When AgSb5O13 (Cmcm, orthorhombic) is calculated with r2SCAN, the principal component of the electric field gradient at the silver site is -5.67 ×10²¹ V/m² and the asymmetry parameter η of the Ag EFG tensor is 0.99.

When Sc3Zn2In4 (C2/m) is calculated with r2SCAN, the principal component of the electric field gradient at the zinc site is 3.56 ×10²¹ V/m², the asymmetry parameter η of the Zn EFG tensor is 0.01, the magnitude of the Zn quadrupole coupling constant is 10.5 MHz and the highest ν_NQR(Zn) is 3.15 MHz.

When La2Cu3Ga5 (Ibam) is calculated with r2SCAN, the principal component of the electric field gradient at the lanthanum site is 5.92 ×10²¹ V/m², the asymmetry parameter η of the La EFG tensor is 0.08, the magnitude of the La quadrupole coupling constant is 29.5 MHz and the highest ν_NQR(La) is 6.32 MHz.

We ran r2SCAN+rVV10 on Cs4HTeBr (I4mm) and found that its principal component of the electric field gradient at the bromine site is -1.49 ×10²¹ V/m², its asymmetry parameter η of the Br EFG tensor is 0.00, its magnitude of the Br quadrupole coupling constant is 11.1 MHz and its highest ν_NQR(Br) is 5.54 MHz.

We ran r2SCAN+U on K2UCl5 (Pnma, orthorhombic) and found that its principal component of the electric field gradient at the potassium site is 0.82 ×10²¹ V/m², its asymmetry parameter η of the K EFG tensor is 0.90, its magnitude of the K quadrupole coupling constant is 1.19 MHz and its highest ν_NQR(K) is 0.673 MHz.

When Mg2ZrN2 (P-3m1, trigonal) is calculated with r2SCAN+rVV10, the principal component of the electric field gradient at the magnesium site is -0.76 ×10²¹ V/m², the asymmetry parameter η of the Mg EFG tensor is 0.00, the magnitude of the Mg quadrupole coupling constant is 3.65 MHz, the highest ν_NQR(Mg) is 1.10 MHz, the principal component of the electric field gradient at the zirconium site is 0.30 ×10²¹ V/m² and the asymmetry parameter η of the Zr EFG tensor is 0.00.

When ScZn2Al2 (I4/mmm, tetragonal) is calculated with r2SCAN, the principal component of the electric field gradient at the scandium site is 2.04 ×10²¹ V/m², the asymmetry parameter η of the Sc EFG tensor is 0.00, the magnitude of the Sc quadrupole coupling constant is 10.8 MHz, the highest ν_NQR(Sc) is 2.32 MHz, the principal component of the electric field gradient at the zinc site is -2.38 ×10²¹ V/m² and the asymmetry parameter η of the Zn EFG tensor is 0.00.

When Pd7O8 (Pm-3) is calculated with r2SCAN, the principal component of the electric field gradient at the oxygen site is -7.34 ×10²¹ V/m², the asymmetry parameter η of the O EFG tensor is 0.00, the magnitude of the O quadrupole coupling constant is 4.55 MHz and the highest ν_NQR(O) is 1.36 MHz.

We ran r2SCAN on La3AgN3 (P4/mmm, tetragonal) and found that its principal component of the electric field gradient at the silver site is -18.4 ×10²¹ V/m² and its asymmetry parameter η of the Ag EFG tensor is 0.00.

When Ba6TeSe3S2 (C2/m, monoclinic) is calculated with r2SCAN+rVV10, the principal component of the electric field gradient at the tellurium site is 1.79 ×10²¹ V/m², the asymmetry parameter η of the Te EFG tensor is 0.25, the principal component of the electric field gradient at the sulfur site is -0.28 ×10²¹ V/m², the asymmetry parameter η of the S EFG tensor is 0.67, the magnitude of the S quadrupole coupling constant is 0.464 MHz and the highest ν_NQR(S) is 0.249 MHz.

We ran r2SCAN+rVV10 on C7H7NO3 (P-1, triclinic) and found that its principal component of the electric field gradient at the nitrogen site is -2.82 ×10²¹ V/m², its asymmetry parameter η of the N EFG tensor is 0.13, its magnitude of the N quadrupole coupling constant is 1.39 MHz and its highest ν_NQR(N) is 1.09 MHz.

When ZrIrB4 (Pbam, orthorhombic) is calculated with r2SCAN, the principal component of the electric field gradient at the zirconium site is -0.85 ×10²¹ V/m², the asymmetry parameter η of the Zr EFG tensor is 0.01, the magnitude of the Zr quadrupole coupling constant is 3.62 MHz and the highest ν_NQR(Zr) is 1.09 MHz.

When RbAlTi2O6 (C2/c, monoclinic) is calculated with r2SCAN, the principal component of the electric field gradient at the rubidium site is 6.13 ×10²¹ V/m², the asymmetry parameter η of the Rb EFG tensor is 0.59, the magnitude of the Rb quadrupole coupling constant is 19.8 MHz, the highest ν_NQR(Rb) is 10.4 MHz, the principal component of the electric field gradient at the aluminum site is 0.87 ×10²¹ V/m² and the asymmetry parameter η of the Al EFG tensor is 0.38.

When LaY9Si8 (P2_1, monoclinic) is calculated with r2SCAN, the principal component of the electric field gradient at the lanthanum site is 9.52 ×10²¹ V/m², the asymmetry parameter η of the La EFG tensor is 0.13, the magnitude of the La quadrupole coupling constant is 47.4 MHz and the highest ν_NQR(La) is 10.1 MHz.

When La5Pb3S (P6_3/mcm, hexagonal) is calculated with r2SCAN, the principal component of the electric field gradient at the lead site is 23.3 ×10²¹ V/m², the asymmetry parameter η of the Pb EFG tensor is 0.18, the principal component of the electric field gradient at the sulfur site is -0.70 ×10²¹ V/m², the asymmetry parameter η of the S EFG tensor is 0.00, the magnitude of the S quadrupole coupling constant is 1.17 MHz and the highest ν_NQR(S) is 0.584 MHz.

When La2Rh2Au (P4/mbm) is calculated with r2SCAN, the principal component of the electric field gradient at the lanthanum site is -9.93 ×10²¹ V/m², the magnitude of the La quadrupole coupling constant is 49.5 MHz, the highest ν_NQR(La) is 9.81 MHz, the principal component of the electric field gradient at the rhodium site is 12.8 ×10²¹ V/m² and the asymmetry parameter η of the Rh EFG tensor is 0.29.